First-principles data

| formula | symmetry | system | experiment | method | calculated bandgap energy [eV] |
|---|---|---|---|---|---|
| La2AcTaNb2O12 | Cmc21 | - | - | r²SCAN | 3.4 |
| SrPd2P4 | I4/mmm | - | - | mBEEF | 0.0 |
| CsAsCl6 | C2/c | - | - | HSE06 | 2.6 |
| Fr2RbTlBr6 | Fm-3m | - | - | HSE06 | 2.8 |
| K2Na2US4 | C2/m | - | - | HSE06 | 2.9 |
| Mg6ZnCrO8 | P4/mmm | - | - | r²SCAN+U | 0.0 |
| K3AsTeS3 | Pnma | - | - | HSE06 | 2.7 |
| ScAlO3 perovskite | Pnma | - | - | DD-r²SCANH | 7.7 |
| C23H25NO4 | P-1 | - | - | HSE06+D3 | 2.6 |
| cubic perovskite barium metaplumbate | - | - | - | HSE06 | 0.0 |
| W2C | P-31m | - | W2C (orthorhombic, Pbcn): band gap 0 eV (metallic, no gap) | HSE12s | 0.0 |
| SnGe2SiTe8 | P-4 | - | - | HSE06 | 0.7 |
| Ca4Sb2S | I-42d | ε_biax = +1% in the (001) plane | - | HSE12s | 1.8 |
| CdI2-type hafnium diselenide | - | under +2.25% shear between [11-20] and [1-100] | HfSe2 (P-3m1): band gap 1.13 eV (n-type) | evGW@r²SCAN | 1.5 |
| WGeAs | C2/m | (110) surface, 12.1 Å film | - | HISS+SOC | 0.0 |
| GaAl3Sb4 | P-4m2 | - | - | GGA-PBEsol | 0.8 |
| YbNiIn2 | Cmcm | - | - | LDA | 0.0 |
| TiInO3 | P-1 | disordered solid solution | - | HSE06 | 1.3 |
| Cs2ZnGeCl6 | Fm-3m | - | - | GGA-PBEsol | 1.7 |
| Ag7Pb3 | C2/m | - | - | GGA-PBEsol | 0.0 |
| MnCo2Se6 | C2/m | sheet, 2 layers | - | HISS | 0.0 |
| K2Pu3O6 | C2/m | - | - | HSE06 | 0.2 |
| Mg2HfO4 | C2/m | - | - | GW (G₀W₀@r²SCAN) | 6.5 |
| SrScCu2 | P4/mmm | - | - | r²SCAN | 0.0 |